Computed values

Crystal	Symmetry	Functional	Result
BaCr2AsO10	P-1	r²SCAN shifted to the HSE06 gap	n(0) 1.97; ε∞ 3.86; refractive index at 589 nm 2.03; long-wavelength refractive-index anisotropy 0.177; optical birefringence at 589 nm 0.203; Abbe coefficient 20
Fe2CdTlBr8	P1	r²SCAN+U+rVV10 shifted to the HSE06 gap	n(0) 2.02; ε∞ 4.07; refractive index at 589 nm 2.15; long-wavelength refractive-index anisotropy 0.069; optical birefringence at 589 nm 0.085; direct absorption edge (α = 1 μm⁻¹) 1.91 eV
C3H7NO2	P212121	r²SCAN+rVV10 shifted to the HSE06 gap	n(0) 1.56; ε∞ 2.44; refractive index at 589 nm 1.57; long-wavelength refractive-index anisotropy 0.113; optical birefringence at 589 nm 0.121; Abbe coefficient 66
VFeLaSrO6	P1	r²SCAN+U shifted to the HSE06 gap	n(0) 2.25; ε∞ 5.07; refractive index at 589 nm 2.35; long-wavelength refractive-index anisotropy 0.070; optical birefringence at 589 nm 0.071; direct absorption edge (α = 1 μm⁻¹) 2.84 eV
SnCdAg2Se2S2	Fmm2	r²SCAN+rVV10 shifted to the HSE06 gap	n(0) 2.71; ε∞ 7.33; refractive index at 589 nm 2.82; long-wavelength refractive-index anisotropy 0.093; optical birefringence at 589 nm 0.287; direct absorption edge (α = 1 μm⁻¹) 0.97 eV
UScPb2S6	P21/c	r²SCAN shifted to the HSE06 gap	n(0) 2.91; ε∞ 8.47; refractive index at 589 nm 3.41; long-wavelength refractive-index anisotropy 0.046; optical birefringence at 589 nm 0.158; direct absorption edge (α = 1 μm⁻¹) 2.16 eV
Ba6PN2F3	C2/m	r²SCAN+rVV10 shifted to the HSE06 gap	n(0) 2.32; ε∞ 5.38; refractive index at 589 nm 2.73; long-wavelength refractive-index anisotropy 0.039; optical birefringence at 589 nm 0.261; direct absorption edge (α = 1 μm⁻¹) 1.93 eV
Mg2Al2Te2Se3	P-3m1	r²SCAN+rVV10 shifted to the HSE06 gap	n(0) 2.48; ε∞ 6.14; refractive index at 589 nm 2.64; long-wavelength refractive-index anisotropy 0.010; optical birefringence at 589 nm 0.010; Abbe coefficient 12
CrBaSi4O10	P4/ncc	r²SCAN+U shifted to the HSE06 gap	n(0) 1.60; ε∞ 2.58; refractive index at 589 nm 1.62; long-wavelength refractive-index anisotropy 0.013; optical birefringence at 589 nm 0.016; Abbe coefficient 58
V2U2O11	P21/c	r²SCAN shifted to the HSE06 gap	n(0) 1.94; ε∞ 3.75; refractive index at 589 nm 1.99; long-wavelength refractive-index anisotropy 0.126; optical birefringence at 589 nm 0.121; Abbe coefficient 26
FeNaI4	I-4	r²SCAN+U+rVV10 shifted to the HSE06 gap	n(0) 2.01; ε∞ 4.05; refractive index at 589 nm 2.29; long-wavelength refractive-index anisotropy 0.030; optical birefringence at 589 nm 0.044; direct absorption edge (α = 1 μm⁻¹) 2.43 eV
FeBiO4	Cmmm	r²SCAN+U shifted to the HSE06 gap	n(0) 2.53; ε∞ 6.39; refractive index at 589 nm 2.95; long-wavelength refractive-index anisotropy 0.166; optical birefringence at 589 nm 0.486; direct absorption edge (α = 1 μm⁻¹) 1.74 eV
YPbCsI6	P312	r²SCAN shifted to the HSE06 gap + spin-orbit coupling	n(0) 2.03; ε∞ 4.13; refractive index at 589 nm 2.16; long-wavelength refractive-index anisotropy 0.050; optical birefringence at 589 nm 0.080; Abbe coefficient 9.7
Mn2SrSb2	P-3m1	r²SCAN+rVV10 shifted to the HSE06 gap	n(0) 3.03; ε∞ 9.20; refractive index at 589 nm 3.85; long-wavelength refractive-index anisotropy 0.077; optical birefringence at 589 nm 0.213; direct absorption edge (α = 1 μm⁻¹) 2.02 eV
Np2BiK3Se6	C2/m	r²SCAN+rVV10 shifted to the HSE06 gap	n(0) 2.44; ε∞ 5.96; refractive index at 589 nm 2.67; long-wavelength refractive-index anisotropy 0.269; optical birefringence at 589 nm 0.474; direct absorption edge (α = 1 μm⁻¹) 2.50 eV
Zn2YCsCl8	R-3	r²SCAN+rVV10 shifted to the HSE06 gap	n(0) 1.75; ε∞ 3.05; refractive index at 589 nm 1.77; long-wavelength refractive-index anisotropy 0.011; optical birefringence at 589 nm 0.012; Abbe coefficient 41